Task: estimate the optB86b-vdW result for Mg6Co2Ag in P-3m1, #164 (remark: another spin order may be lower).
Answer: total moment μ_tot 1.21 μB per formula unit

Task: estimate the r²SCAN result for La2Pt3Si5 in Ibam, #72.
Answer: total spin moment 0.00 μB/formula unit

Q: What does r²SCAN+rVV10 give for Ni3Al2GeSe4 in P63/mmc, #194?
A: The total spin moment per formula unit is 0.00 μB.

Q: What does r²SCAN give for La4CoBr5 in C2/m?
A: The magnetic moment per formula unit is 0.00 μB.